ordered In$_{1.5}$Al$_{0.5}$S$_3$ (R3) was studied in hybrid DFT (HSE06), where its calculated band gap E$_g$ equals 1.9 eV.

Within r²SCAN+rVV10, Tl$_3$TiSb$_3$S$_8$ (R$\bar{3}$m) is found to have a centroid of the occupied Sb 5s PDOS (E$_{VBM}$ = 0) of -8.27 eV, a Sb 5p orbital occupancy per atom of 2.3, a S 3p orbital occupancy per atom of 4.6 and a centroid of the occupied S 3p PDOS (E$_{VBM}$ = 0) of -3.07 eV.

YTiBO$_5$ (C2/c) was studied in DFT (r2SCAN), where its electron effective mass at 9° from the c axis equals 0.72 m_0, its effective mass of conduction electrons along a direction inclined 9° to the reciprocal lattice vector a* equals 5.0 m_0 and its b-axis electron effective mass equals 5.1 m_0.

Within r²SCAN+rVV10, C$_{10}$H$_9$NO$_3$S (P$\bar{1}$) is found to have an energy offset between the first and second valence bands of 0.02 eV.